DFT results

| Formula | Space group | Method | Lowest q = 0 optical phonon frequency ν_opt (minus sign if imaginary) [cm^-1] |
|---|---|---|---|
| La2Ge2S3OCl2 | No. 6 | PBEsol | 36.29 |